Calculated properties

| Compound | Symmetry | Theory | Result |
|---|---|---|---|
| Mn3CdTe4 | P-43m, No. 215 | r²SCAN+rVV10 | G-modulus 12 GPa; Young's modulus E 33 GPa |
| Pd3LiH4 | Pbam, No. 55 | PBEsol | G-modulus 35 GPa; Young's modulus E 95 GPa |
| Bi6Y5Ba | C2/m, No. 12 | r²SCAN+rVV10 | G-modulus 27.3 GPa; Young's modulus E 69.9 GPa; Poisson ratio 0.28; density ρ 7.68 g cm⁻³; bulk modulus B 53.3 GPa; universal elastic anisotropy index 2.1 |
| Ni8O9 | P-31m, No. 162 | r²SCAN+U | G-modulus 82 GPa; Young's modulus E 213 GPa |
| ordered LaRh2As0.5P1.5 | P-4m2, No. 115 | r²SCAN | G-modulus 58.5 GPa; Young's modulus E 155 GPa; Poisson ratio 0.33; density ρ 8.19 g cm⁻³; bulk modulus B 146 GPa; universal elastic anisotropy index 0.54 |
| Ni3CuS8 | R-3, No. 148 | r²SCAN | G-modulus 62.3 GPa; Young's modulus E 153 GPa; Poisson ratio 0.22; density ρ 4.44 g cm⁻³; bulk modulus B 92.2 GPa; universal elastic anisotropy index 0.01 |
| Mn4BaKP4 | Cmmm, No. 65 | r²SCAN | G-modulus 28 GPa; Young's modulus E 69 GPa |
| SnCaAs | P4/nmm, No. 129 | r²SCAN+rVV10 | G-modulus 28.7 GPa; Young's modulus E 72.1 GPa; Poisson ratio 0.25; density ρ 4.84 g cm⁻³; bulk modulus B 48.7 GPa; universal elastic anisotropy index 1.2 |